Calculated properties

Formula  Space group  Functional  Result
B2 RuTa  -  r2SCAN  volume of the unit cell (Z = 1) 31.53 Å³
Ge2 Pd1 Ru1 Si2  R3̄m  MACE-MPA-0 (machine-learned potential)  volume of the unit cell (hexagonal axes, Z = 3) 301.6 Å³
PuTa2Rh9  P-3m1  r2SCAN  volume of the unit cell (12 atoms) 180.1 Å³; volume per atom 15.01 Å³
K2 Li2 Se1 Te1  P4mm  WC  volume of the unit cell 159.3 Å³; number of atoms in the cell 6
Pb1 S1 Se2 Te1 Zn3  Pm  BEEF-vdW  volume of the unit cell 221.2 Å³; number of formula units Z 1
zirconium disulphide  R3̄m  r²SCAN+D3(BJ)  volume of the unit cell (hexagonal axes) 413.4 Å³; number of atoms in the cell 18
Ca2C3  C2/m  r²SCAN+rVV10  volume of the unit cell (Z = 2) 144.3 Å³; volume per atom 14.43 Å³
Mo6 Ta2 Ti1  P3̄1m  r2SCAN  volume of the unit cell (9 atoms) 145.1 Å³; volume per atom 16.12 Å³
La3Mg4Si4  Immm  r2SCAN  volume of the unit cell (22 atoms) 500.5 Å³
Pd3Zn  R-3m  AM05  volume of the unit cell (hexagonal axes, Z = 3) 170.0 Å³
Ag1 Al2 Zn1  P4/mmm  PBEsol  volume of the unit cell (Z = 1) 63.46 Å³
Y2CaSe4  Fd-3m  PBEsol  volume of the unit cell (56 atoms) 1671 Å³; volume per atom 29.85 Å³
Cu1 Mn2 Ni1 Sb2  R3m  PET-OMat-S (machine-learned potential)  volume of the unit cell (hexagonal axes) 326.3 Å³; number of atoms in the cell 18
Al1 Ga2 N2 Sb1  Cm  PBE  volume of the unit cell (12 atoms) 190.5 Å³
NbIrAuZn  P4mm  r2SCAN  volume of the unit cell 62.48 Å³; number of atoms in the cell 4; volume per atom 15.62 Å³
In1 Sc1 Se4 Sn1  F222  PET-OMAD-S (machine-learned potential)  volume of the unit cell (Z = 4) 701.3 Å³